{"formula": "Ag2NiSn", "sg": "Fm-3m", "xc": "LDA", "volume of the conventional unit cell (Z = 4) [Å³]": 252.6}
{"formula": "ZrTiOs2", "sg": "Fm-3m", "xc": "r2SCAN", "volume of the conventional unit cell [Å³]": 257.6, "number of atoms in the cell": 16}
{"formula": "SnZnSi2O6", "sg": "C2/c", "xc": "SevenNet-0 (machine-learned potential)", "volume of the conventional unit cell [Å³]": 556.3, "number of formula units Z": 4, "volume per atom [Å³]": 13.91}
{"formula": "EuRh2Zn10", "sg": "Cmcm", "xc": "PBE+U", "volume of the conventional unit cell (Z = 4) [Å³]": 852.3, "volume per atom [Å³]": 16.39}
{"formula": "CeZn5", "sg": "P6/mmm", "xc": "MACE-MPA-0 (machine-learned potential)", "volume of the conventional unit cell (Z = 1) [Å³]": 106.4, "volume per atom [Å³]": 17.74}
{"formula": "Tl2Ti2O7", "sg": "Fd-3m", "xc": "r2SCAN+U+rVV10", "volume of the conventional unit cell [Å³]": 1035, "number of atoms in the cell": 88, "volume per atom [Å³]": 11.76}
{"formula": "TiHfCN", "sg": "R3m", "xc": "r2SCAN", "volume of the conventional unit cell (hexagonal axes, Z = 3) [Å³]": 131.5, "volume per atom [Å³]": 10.96}
{"formula": "MnAs", "sg": "F-43m", "xc": "PET-OMat-S (machine-learned potential)", "volume of the conventional unit cell [Å³]": 183.5, "number of formula units Z": 4, "volume per atom [Å³]": 22.94}
{"formula": "CdZn2S3", "sg": "R3m", "xc": "AM05+U", "volume of the conventional unit cell (hexagonal axes, Z = 3) [Å³]": 375.5, "volume per atom [Å³]": 20.86}
{"formula": "Ba2NiO3", "sg": "Immm", "xc": "r2SCAN", "volume of the conventional unit cell [Å³]": 198.0, "number of atoms in the cell": 12}
{"formula": "La3Ni2B2N3", "sg": "I4/mmm", "xc": "MACE-MPA-0 (machine-learned potential)", "volume of the conventional unit cell (20 atoms) [Å³]": 285.4}
{"formula": "C4H6I2N2Zn", "sg": "Cmcm", "xc": "rVV10", "volume of the conventional unit cell (Z = 4) [Å³]": 1005}
{"formula": "Hf2SiGe3", "sg": "C2", "xc": "r2SCAN", "volume of the conventional unit cell (12 atoms) [Å³]": 205.5, "volume per atom [Å³]": 17.12}
{"formula": "CaNiAs", "sg": "P-6m2", "xc": "r2SCAN", "volume of the conventional unit cell [Å³]": 57.93, "number of atoms in the cell": 3}
{"formula": "NaLi2CuO2", "sg": "I4mm", "xc": "MACE-MPA-0 (machine-learned potential)", "volume of the conventional unit cell (12 atoms) [Å³]": 145.4}
{"formula": "La2C", "sg": "P-3m1", "xc": "r2SCAN", "volume of the conventional unit cell (Z = 1) [Å³]": 83.68, "volume per atom [Å³]": 27.89}
{"formula": "Zr6GaSi", "sg": "P-6m2", "xc": "PET-OMAD-S (machine-learned potential)", "volume of the conventional unit cell [Å³]": 157.0, "number of formula units Z": 1}
{"formula": "Sr2Ca3V3O13", "sg": "P-1", "xc": "r2SCAN+U", "volume of the conventional unit cell (42 atoms) [Å³]": 592.6}
{"formula": "V8Ir", "sg": "I4/mmm", "xc": "MACE-MPA-0 (machine-learned potential)", "volume of the conventional unit cell (18 atoms) [Å³]": 242.5}
{"formula": "LiMnAs", "sg": "P4/nmm", "xc": "PBEsol", "remark": "not the ground state", "volume of the conventional unit cell (Z = 2) [Å³]": 89.68}
{"formula": "Yb3InC", "sg": "Pm-3m", "xc": "PBEsol", "remark": "doubtful: two programs disagree under PBEsol", "volume of the conventional unit cell (Z = 1) [Å³]": 119.8}
{"formula": "LaAuS", "sg": "I41/acd", "xc": "r2SCAN+rVV10", "volume of the conventional unit cell (48 atoms) [Å³]": 1109}
{"formula": "CdHgSTe", "sg": "Pmm2", "xc": "r2SCAN0", "volume of the conventional unit cell [Å³]": 119.2, "number of formula units Z": 1}
{"formula": "Ga4AlN4As", "sg": "I-4m2", "xc": "rev-vdW-DF2", "volume of the conventional unit cell (Z = 2) [Å³]": 265.1}